DFT results

* PtIr₂Fe in #10: r²SCAN + spin-orbit coupling magnetic anisotropy constant 1.41 MJ/m³, magnetic anisotropy energy 0.49 meV per magnetic atom
* CuPt₂Zr in #139, same cell size and shape as TiPt₂Cu: PBEsol resistivity times mean free path, ρλ (in the basal plane) 16.66 10⁻¹⁶ Ω m², resistivity times mean free path, ρλ (along c) 8.099 10⁻¹⁶ Ω m²